Crystal	Space group	System	Functional	Result
tetragonal LaSc3Zn4	P4/mmm, tetragonal	neutral vacancy on the Sc sublattice (VSc) (site 3 of 3), 32-atom cell	HSE06	N(E) within ~0.4 eV of E_F 0.684 states/eV per atom
HfTiIr2	P4/mmm	1 + 1 superlattice	WC	N(E) within ~0.4 eV of E_F 0.885 states/eV per atom
Zr4Ti4SiGe3	I4mm	-	vdW-DF-cx	N(E) within ~0.4 eV of E_F 0.845 states/eV per atom
orthorhombic YRh2Al2	Fmmm, orthorhombic	-	HISS	N(E) within ~0.4 eV of E_F 0.364 states/eV per atom; highest zone-center phonon frequency of the computed cell 387.3 cm⁻¹
monoclinic W3VS7Se	Pm, monoclinic	-	rSCAN	N(E) within ~0.4 eV of E_F 0.277 states/eV per atom
TaMoN	P4/nmm	-	r²SCAN	N(E) within ~0.4 eV of E_F 0.259 states/eV per atom
trigonal W3VS3Se5	P3m1, trigonal	-	r2SCAN+D3(BJ)	N(E) within ~0.4 eV of E_F 0.193 states/eV per atom; degree of spin polarisation around E_F -18.94 %; largest single-site spin moment (m_max) 1.012 μ_B
tetragonal MgScCo4B4	P4/mmm, tetragonal	neutral B-on-Co antisite (BCo), 40-atom cell	r2SCAN+rVV10	N(E) within ~0.4 eV of E_F 0.433 states/eV per atom
orthorhombic TiVRhPt	Pmmm, orthorhombic	-	HSE06	N(E) within ~0.4 eV of E_F 0.757 states/eV per atom; E_mix (ref. V2RhPt and Ti2RhPt, both P4/mmm) 22.10 meV per atom
monoclinic Y6N5F	C2/m, monoclinic	-	r2SCAN+SOC	N(E) within ~0.4 eV of E_F 0.204 states/eV per atom
trigonal Ni3Au2CuSn6	P-31m, trigonal	neutral Ni-on-Au antisite (NiAu), 36-atom cell	r2SCAN+rVV10	N(E) within ~0.4 eV of E_F 0.411 states/eV per atom
tetragonal Hf4Au2AlIn	P4/nmm, tetragonal	2 + 2 superlattice	GGA-PBEsol	N(E) within ~0.4 eV of E_F 0.804 states/eV per atom
hexagonal Pt3Pd3Zn	P63/m, hexagonal	neutral Pt-on-Zn antisite (PtZn), 28-atom cell	r²SCAN	N(E) within ~0.4 eV of E_F 1.292 states/eV per atom
rhombohedral CoAgCu3	R3m, rhombohedral	neutral vacancy on the Co sublattice (VCo), 35-atom cell	r²SCAN	N(E) within ~0.4 eV of E_F 0.403 states/eV per atom; degree of spin polarisation around E_F -30.52 %; net magnetic moment of the simulation cell (spin only) 11.34 μ_B; largest single-site spin moment (m_max) 1.973 μ_B
ZrTaSe2Te2	P-3m1	Nb substituting for Ta, 25% Nb	optB88-vdW	N(E) within ~0.4 eV of E_F 0.404 states/eV per atom
monoclinic Sc4GaTe2Se	P2/m, monoclinic	-	GGA-PBEsol	N(E) within ~0.4 eV of E_F 0.431 states/eV per atom